Computed values

Task: estimate the r2SCAN+U result for RuCuBaO5 [C2/c, No. 15].
Answer: plasma frequency 0.58 eV, rms Fermi velocity 0.84 ×10⁵ m/s, resistivity times mean free path 141 ×10⁻¹⁶ Ω m², lowest plasma frequency 0.43 eV, highest plasma frequency 0.73 eV and resistivity times mean free path along best axis 107 ×10⁻¹⁶ Ω m²

Measurements on NaCl (Fm-3m) find a longitudinal speed of sound of 4.53 km/s (298 K) and a Debye temperature of 280 K (calorimetric, fit at T near theta/2). Measurements on NaCl (halite, Fm-3m) find a transverse speed of sound of 2.59 km/s (isotropic polycrystal average). Measurements on NaCl (rocksalt, Fm-3m) find a Poisson's ratio of 0.26.
Task: estimate the MACE-MPA-0 (machine-learned potential) result for NaCl [R3m, No. 160].
Answer: elastic constant C44 4.52 GPa, Poisson's ratio (Hill average) 0.387, longitudinal speed of sound in a polycrystal 3.972 km/s, transverse speed of sound in a polycrystal 1.705 km/s and elastic Debye temperature 182.6 K

Q: What does r2SCANh give for natrotantite (Ta4Na2O11) (remark: without LO-TO splitting)?
A: The highest zone-center phonon is 907 cm-1.

Task: estimate the r2SCAN meta-GGA result for the Au 4f core level of ScAuGe [P63mc] (reference: gold, in space group 225).
Answer: binding energy from the Fermi level 85.75 eV, binding energy shift 1.75 eV, initial state part of the shift 1.70 eV and screening part of the shift 0.05 eV